{"compound": "AgCo₄CuTi₂", "space_group": "P4/mmm, no. 123", "system": "pressure: 10 GPa", "method": "DFT (PBEsol)", "calculated band gap [eV]": 0.00}
{"compound": "KAg3F6", "space_group": "Cmmm", "method": "HSE06 hybrid DFT", "calculated band gap [eV]": 0.00}
{"compound": "AlBHO₉P₂Rb", "space_group": "P2₁/c, no. 14", "method": "r2SCAN meta-GGA", "calculated band gap [eV]": 6.08}
{"compound": "AsCaNi", "space_group": "I4₁md, no. 109", "method": "HSE06 hybrid DFT", "calculated band gap [eV]": 0.00}